Calculated properties

Within DFT (PBEsol), a neutral vacant Ti site (site 2 of 3) in Si7Ti10 [P-31m, trigonal] (supercell of 34 atoms, under silicon-rich conditions) is found to have a defect formation energy of 1.86 eV. Within SevenNet-0 (machine-learned potential), neutral antisite Sn on the Mg sublattice (next to 1 Ga, 10 Mg and 1 Sn) in GaMg14Sn [P-6m2, hexagonal] (32 atoms per supercell, pure elements as reference) is found to have a defect formation energy of -0.24 eV. Within optB88-vdW, a neutral vacant Ru site in ordered RuGe0.5Sn0.5 [P4/mmm, tetragonal] (32 atoms per supercell, pure elements as reference) (remark: doubtful: it includes the strain energy of another functional's geometry) is found to have a defect formation energy of -0.03 eV. A neutral vacant Si site (next to 4 Mo, 6 Si and 2 W) in MoSi4TiW2 [Pmm2, orthorhombic] (32 atoms per supercell, pure elements as reference) was studied in DFT (r2SCAN), where its defect formation energy equals 2.62 eV. Neutral antisite Cu on the Al sublattice (site 1 of 7) in Al7CuPt4 [R3m, rhombohedral] (48 atoms per supercell, pure elements as reference) was studied in hybrid DFT (HSE06) (remark: doubtful: it includes the strain energy of another functional's geometry), where its defect formation energy equals 1.55 eV. A neutral vacant Zr site in PdRu3Si3Zr2 [Amm2, orthorhombic] (36 atoms per supercell, pure elements as reference) was studied in DFT (PBEsol), where its defect formation energy equals 3.26 eV. Within rVV10, a neutral vacant Sb site (site 1 of 4) in Sb8Se3 [C2/m, monoclinic] (supercell of 44 atoms, under selenium-rich conditions) is found to have a defect formation energy of 1.27 eV. A neutral vacant Ga site in Al4Ga4Mg5 [P-1, triclinic] (26 atoms per supercell, pure elements as reference) was studied in r²SCAN+rVV10, where its defect formation energy equals 1.03 eV. A neutral Cu-on-Ni antisite (6-fold site) in CuCo3Ni2S8 [R3m] (28-atom cell, from the pure elements) was studied in DFT-LDA (remark: doubtful: it includes the strain energy of another functional's geometry), where its defect formation energy equals 1.00 eV. Within DFT (r2SCAN), a neutral Ti vacancy (site 2 of 2) in Ti3Ir2NiInAl2 [Amm2] (27-atom cell, from the pure elements) is found to have a defect formation energy of 3.27 eV. Neutral antisite Rh on the Ga sublattice (next to 3 Pd, 2 Rh and 6 Ti) in Ga2PdRhTi2 [P-6m2, hexagonal] (36 atoms per supercell, pure elements as reference) was studied in BEEF-vdW (remark: doubtful: it includes the strain energy of another functional's geometry), where its defect formation energy equals 0.26 eV. Within DFT (r2SCAN), a neutral Si vacancy in LaCuSi [P63/mmc] (Si-rich) is found to have a defect formation energy of 2.65 eV. Within DFT (r2SCAN), a neutral vacant Si site in RhSc3Si3 [Pnma, orthorhombic] (Si-rich chemical potential, lattice site 4c, frac. coords. [0.34, 0.25, 0.75]) is found to have a defect formation energy of 2.79 eV. A neutral vacant Mo site (site 3 of 4) in MoO3 [P1, triclinic] (supercell of 32 atoms, under molybdenum-rich conditions) was studied in AM05 (remark: doubtful: it includes the strain energy of another functional's geometry), where its defect formation energy equals 11.60 eV. Neutral C at an interstitial site in Au2Cu3Zn3 [Pmmm, orthorhombic] (32 atoms per supercell, pure elements as reference) was studied in SevenNet-l3i5 (machine-learned potential), where its defect formation energy equals 2.89 eV. A neutral Cr vacancy (site 1 of 2) in Cr2TiW2N5 [P3m1] (40-atom cell, from the pure elements) was studied in vdW-DF2 (remark: doubtful: it includes the strain energy of another functional's geometry), where its defect formation energy equals -0.71 eV. A neutral Nb vacancy in Ca2Nb2O7 [P21] (site 2a at 0.41 0.44 0.17, Nb-rich) was studied in DFT (r2SCAN), where its defect formation energy equals 13.53 eV. A neutral vacant Ti site (13-fold site) in AgCoTi4 [P4/mmm, tetragonal] (24 atoms per supercell, pure elements as reference) was studied in DFT (PBEsol), where its defect formation energy equals 3.49 eV. A neutral Pt-on-Ir antisite in ZrIr2Pt [P4/mmm] (32-atom cell, from the pure elements) was studied in DFT (r2SCAN), where its defect formation energy equals -0.40 eV. Within DFT (r2SCAN), a neutral vacant Ba site in Ba2N3Ta [C2/c, monoclinic] (Wyckoff position 8f (0.25, 0.2, 0.86), in the Ba-rich limit) is found to have a defect formation energy of 5.56 eV. A neutral native Zn interstitial in As3CdCsZn3 [Pmm2, orthorhombic] (32 atoms per supercell, pure elements as reference) was studied in TM (remark: doubtful: it includes the strain energy of another functional's geometry), where its defect formation energy equals 1.38 eV. Within DFT (PBEsol), neutral O at an interstitial site in Au2Pd5Sb [C2/m, monoclinic] (32 atoms per supercell, pure elements as reference) is found to have a defect formation energy of 0.94 eV. Within MACE-MPA-0+D3(BJ) (machine-learned potential), a neutral In-on-Ga antisite (site 4 of 7) in InGa7TeSe7 [P3m1] (48-atom cell, from the pure elements) is found to have a defect formation energy of 0.24 eV. Within DFT (r2SCAN), a neutral N interstitial in Sc2Cu2Bi [P4/mbm] (30-atom cell, from the pure elements) is found to have a defect formation energy of -1.89 eV. Within DFT (r2SCAN), a neutral Zr vacancy in Zr6FeSb2 [P-62m] (site 3g at 0.76 0 0.5, Zr-rich) is found to have a defect formation energy of 2.71 eV. Neutral antisite Sb on the Al sublattice in AlBInSb3 [Imm2, orthorhombic] (30 atoms per supercell, pure elements as reference) was studied in DFT (PBEsol), where its defect formation energy equals 1.70 eV. Within r²SCAN+rVV10, a neutral vacant Ag site in AgNa2Sc3Se6 [P-31m, trigonal] (μ_Ag at the Ag-rich limit) is found to have a defect formation energy of 0.54 eV. A neutral native O interstitial in ordered Sn0.25Ge0.75O2 [C2/m, monoclinic] (36 atoms per supercell, pure elements as reference) was studied in SevenNet-0 (machine-learned potential), where its defect formation energy equals 2.80 eV.